Calculated properties

rhombohedral MgPb$_4$SSe$_4$ (R3m, no. 160)
functional: DFT (PBEsol)
volume of the conventional unit cell (hexagonal axes, Z = 3): 1016 Å³
volume per atom: 33.86 Å³

vacancy-ordered double perovskite Cs$_2$I$_6$Zr
functional: PET-OMAD-S (machine-learned potential)
volume of the conventional unit cell: 1522 Å³
number of atoms in the cell: 36
volume per atom: 42.27 Å³

monoclinic HfLaNaO$_6$Zr (Cm, no. 8)
functional: DFT (PBEsol)
volume of the conventional unit cell: 264.0 Å³
number of formula units Z: 2

monoclinic Hg$_3$K$_2$Te$_2$ (C2/m, no. 12)
functional: r²SCAN+rVV10
volume of the conventional unit cell (Z = 2): 438.3 Å³

tetragonal CuZr$_2$ (I4/mmm, no. 139)
functional: DFT (PBEsol)
volume of the conventional unit cell: 112.3 Å³
number of atoms in the cell: 6

orthorhombic Dy$_2$MnNi$_2$Si$_5$ (Ibam, no. 72)
functional: DFT (PBE)
volume of the conventional unit cell: 603.2 Å³
number of atoms in the cell: 40
volume per atom: 15.08 Å³

tetragonal FO$_5$RbRu$_2$ (I4$_1$md, no. 109)
functional: HSE06 hybrid DFT
volume of the conventional unit cell: 522.0 Å³
number of atoms in the cell: 36
volume per atom: 14.50 Å³

monoclinic O$_2$SnZn (Pm, no. 6)
functional: PBE+D3(BJ)
volume of the conventional unit cell (Z = 3): 178.3 Å³